Simulation summary

At the DFT (PBEsol) level, monoclinic sodium nickel oxide shows a unit cell volume (8 atoms) of 78.28 Å³.
According to r²SCANh, IrSn2 (Fm-3m, No. 225) has a unit-cell volume (12 atoms) of 254.8 Å³ and a volume per atom of 21.23 Å³.
According to r²SCAN0, AlB2-type zirconium diboride (P6/mmm, No. 191) has a cell volume (3 atoms) of 30.51 Å³.
According to r2SCAN meta-GGA, cubic rubidium magnesium fluoride has a unit cell volume (5 atoms) of 66.92 Å³.